Computed values

crystal, symmetry, functional, layer spacing in the crystal [Å], shortest contact between layers [Å]
SnTaS4, C2/m, r²SCAN+rVV10, 5.77, 3.52